DFT results

| Compound | Space group | measured | Functional | Resistivity at 300 K [μΩ cm] |
|---|---|---|---|---|
| Ru₄Zn₂AlGe | P4/mmm, tetragonal | - | PBEsol | 13.4 |
| ZrPtAl | P6̄2m, hexagonal | - | r2SCAN | 61.0 |
| Rh2CoSn | I4/mmm | - | PBEsol | 10.0 |
| Mg₄Zr₃N₇ | R3, rhombohedral | - | r2SCAN | 63.7 |
| Cu₄Ni | C2/m, monoclinic | Cu0.8Ni0.2 (alloy, Fm-3m): resistivity 26 μΩ cm (295 K, as received) | r2SCAN | 2.3 |
| YMgAlGe₂ | P3m1, trigonal | - | r2SCAN | 62.0 |
| LaNiZnAl | R3m | - | r2SCAN | 64.9 |
| Nb₃AsTe₃ | P6₃/m, hexagonal | - | PBEsol with spin–orbit coupling | 95.0 |